DFT results

We ran DFT-HSE06 on a randomly mixed alloy of AlPAs (10.8% As) [F-43m] and found that its calculated Eg (with SOC) is 2.21 eV and its calculated band gap bowing parameter is 0.27 eV.